With r2SCAN + spin-orbit coupling, we obtain for stannite Cu2ZnSiS4 (I-42m) an intrinsic S$_{aa}$(900 K) of -633 μV/K and an intrinsic Seebeck coefficient along the c axis at 900 K of -591 μV/K. Calculations on Cu3AsS4 (I-42m) with r2SCAN + spin-orbit coupling (remark: The undoped crystal's own electrons and holes change the coefficient by 10 μV/K or more up to 10²⁰ per cm³ at 300 K, up to 10²⁰ at 600 K and up to 10²¹ at 900 K, and the second set's often at heavier doping and lower temperature too. Those values hang on the overlap, and on giving electrons and holes the same relaxation time. r2SCAN can close a real gap. HSE06 gives these bands a gap of 0.72 eV) yield a S$_{undoped}$(300 K) of 19 μV/K, a S$_{undoped}$(600 K) of 37 μV/K and a S$_{undoped}$(900 K) of 47 μV/K.